First-principles data

According to Boltzmann equation in r2SCAN+U, Pb2NiWO6 [Pnma, #62] (temperature: 300) (remark: without scattering by spins) has an average lattice thermal conductivity at room temperature from the Boltzmann transport equation with r2SCAN+U of 1.20 W/m-K, a lattice thermal conductivity along the least conductive direction at room temperature (BTE, r2SCAN+U) of 0.90 W/m-K and a κL,max/κL,min at room temperature from the r²SCAN+U phonon BTE of 1.64.
According to Boltzmann equation in r2SCAN+U, KPb2MgZnV3O12 [I4_1/a, #88] (temperature: 300) has an average lattice thermal conductivity at room temperature from the Boltzmann transport equation with r2SCAN+U of 0.91 W/m-K, a lattice thermal conductivity along the least conductive direction at room temperature (BTE, r2SCAN+U) of 0.84 W/m-K, a κL,max/κL,min at room temperature from the r²SCAN+U phonon BTE of 1.12, a mean fractional phonon linewidth ⟨Γ/ω⟩ at room temperature from r²SCAN+U of 5.6 % and a r2SCAN+U coherence fraction κC/(κP + κC) at room temperature of 75 %.